At the SevenNet-0 (machine-learned potential) level, ZnNaCs2F6 (space group Fm-3m) shows a lowest optical phonon at the zone centre (negative if imaginary) of 65.52 cm⁻¹.

At the r2SCAN+rVV10 level, the Cmmm Ta5B6(010)/Fm-3m Ag(100) interface shows a shortest distance across of 2.12 Å.

At the HSE06 level, MnMgNa2Cl6 (space group R3) shows a theoretical least direct gap of 5.67 eV.

At the r2SCAN level, FePS (space group P21/c) shows an electrons per atom (filled shells, Fe 3d) of 7.0, a band centre from the valence band top (filled shells, Fe 3d) of -1.59 eV, an electrons per atom (filled shells, P 3p) of 3.4, a band centre from the valence band top (filled shells, P 3p) of -3.64 eV, an electrons per atom (filled shells, S 3p) of 4.3 and a band centre from the valence band top (filled shells, S 3p) of -4.89 eV.

At the AM05+SOC level, WUB4 (space group Cmmm) (under biaxial strain of +3% in the (001) plane, other dimensions fixed) (remark: doubtful) shows a largest spin moment on one atom of 0.551 μB.

At the r2SCAN+SOC level, holes in lithium orthogermanate (space group Cmcm) shows a highest power factor over relaxation time (300 K) of 21 ×10¹⁰ W/(m K² s), a highest power factor over relaxation time (600 K) of 34 ×10¹⁰ W/(m K² s) and a highest power factor over relaxation time (900 K) of 37 ×10¹⁰ W/(m K² s).

At the r2SCAN+rVV10 with HSE06 band edges level, P63/mmc MoTe2(0001)/I-42d CuGaS2(101) shows a valence offset (film less substrate) of 0.11 eV and a conduction offset (film less substrate) of -0.87 eV.

At the r2SCAN level, CdAc3K4O8 (space group C2/m) shows a formation energy of -2.31 eV/atom.

According to r2SCAN+rVV10, K4Pa3UTe8 (space group R-3m) has a nearest neighbours (Pa–Te) of 3.14 Å, a nearest neighbours (U–Te) of 3.16 Å and a nearest neighbours (K–Te) of 3.45 Å.

At the r2SCAN+rVV10 level, GaAgFr2Cl6 (space group Fm-3m) shows an electrons per atom (filled shells, Ag 4d) of 9.9, a band centre from the valence band top (filled shells, Ag 4d) of -1.79 eV, an electrons per atom (filled shells, Ga 4s) of 0.9, a band centre from the valence band top (filled shells, Ga 4s) of -7.59 eV, an electrons per atom (filled shells, Ga 4p) of 1.5 and an electrons per atom (filled shells, Cl 3p) of 5.6.

According to r2SCAN, Cu3PdSr4 (space group Pmm2) has a wavelength (dip in reflectance) of 400 nm and a reflectance (dip in reflectance) of 40 %.

According to r2SCAN+rVV10, zinc fluoroborate (space group C2/c) has a hole mass (at 14° from a) of 5.7 m_e, a hole mass (at 14° from the normal to the ab plane) of 14 m_e and a hole mass (along b) of 14 m_e.

At the r2SCAN level, HfInAgS4 (space group Imma) shows a bulk modulus of 73 GPa.

According to r2SCAN, Sc2Cu2Ge4O13 (space group P21/m) has an energy above hull of 16 meV/atom, a cohesive energy of 5.35 eV/atom and a density of 4.51 g/cm³.

At the r2SCAN level, V3MoS6 (space group P6322) shows a volume of 16.2 Å³/atom.

At the r2SCAN level, Cd3Gd (space group P63/mmc) shows a mean Bader charge (Gd) of 1.39 e and a mean Bader charge (Cd) of -0.46 e.